Calculated properties

Cd5SSe4 in I-4
functional: SCAN
remark: doubtful: it includes the strain energy of another functional's geometry
ΔHf: -0.7 eV/atom

Mn6CN2 in Pnnm
functional: r2SCAN+rVV10
ΔHf: -0.3 eV/atom